According to r2SCAN+U, Sr2MnReO6 [#14] has a density of states at the Fermi level with spin-orbit coupling of 0.16 per eV per atom.

According to DFT (r2SCAN), Ba3CaTi2O8 [P-3m1] has a mean Bader basin volume V_Bader of Ba of 24.7 Å3, a mean Bader basin volume V_Bader of Ca of 11.0 Å3, a mean Bader basin volume V_Bader of Ti of 8.1 Å3 and a mean Bader basin volume V_Bader of O of 16.5 Å3.

At the PBEsol+DMFT at 600 K with a fixed double counting, paramagnetic level, Co2CuGe2 [#51] shows a calculated paramagnetic-phase band gap from dynamical mean-field theory of 0.0 eV, a correlation-induced mass enhancement calculated with DMFT of 1.39, an electronic specific heat coefficient γ per formula unit from dynamical mean-field theory of 11.5 mJ/(mol K²), an equal-time local moment from DMFT of 1.378 μ_B and a long-time local moment from DMFT of 0.21 μ_B.

According to DFT (r2SCAN), Sc3Ru2IrAl3 [#189] has a nearest-neighbour Ir–Al distance of 2.56 Å, a nearest-neighbour Ru–Al distance of 2.58 Å and a nearest-neighbour Sc–Ir distance of 2.77 Å.

According to r2SCAN+rVV10, Sr6RhAu [#12] has a shear modulus μ of 9.7 GPa, an elastic modulus of 24.5 GPa, a Poisson's ratio σ of 0.26, a crystal density of 4.00 g/cm³, a bulk modulus of 16.8 GPa and a universal anisotropy of 0.69.

At the r2SCAN+rVV10 level, the rhombohedral KNdS2(10-14)/cubic Ge(110) interface shows a separation work of 0.595 J m⁻², a minimum distance across the interface d_min of 2.44 Å and an interfacial dipole energy of -1.72 eV.

According to r2SCAN+rVV10, Fr3PaSe8 [#121] has a distance between nearest selenium atoms of 2.37 Å, a nearest-neighbour Pa–Se distance of 2.82 Å and a nearest-neighbour Fr–Se distance of 3.46 Å.

According to DFT (r2SCAN), Ta2Ir3B5 [#44] has a Ta-5d N(E_F) per eV per Ta atom of 0.39, an Ir-5d N(E_F) per eV per Ir atom of 0.34 and a B-2p N(E_F) per eV per B atom of 0.11.

According to optB88-vdW, GeSn3TeSe3 [#38] (remark: doubtful: it includes the strain energy of another functional's geometry) has a formation energy of -0.40 eV atom⁻¹.

At the r2SCAN+rVV10 level, the 99Ru Mössbauer resonance in Y5Ru2Te2 [#64] shows an isomer shift at Ru nuclei with respect to a metallic Ru absorber of 0.18 mm/s, an electric quadrupole interaction parameter eQV_zz for ruthenium of 0.22 mm/s, a main component V_zz of the EFG tensor at Ru of 2.84 ×10²¹ V/m² and an asymmetry parameter of the electric field gradient at Ru of 0.22.

According to DFT (r2SCAN), Y3SiN [#63] has a main component V_zz of the EFG tensor at Si of 2.53 ×10²¹ V/m², an asymmetry parameter of the electric field gradient at Si of 0.25, a main component V_zz of the EFG tensor at N of 0.78 ×10²¹ V/m², an asymmetry parameter of the electric field gradient at N of 0.94, a modulus of the nitrogen nuclear quadrupole coupling e²Qq/h of 0.388 MHz and a highest N NQR frequency of 0.382 MHz.

According to hybrid DFT (HSE06), tungstic oxide [#57] has a crystal density of 6.94 g/cm³. When WO3 (α) is measured, the density is 7.29 g/cm³ (theoretical (fully dense) density).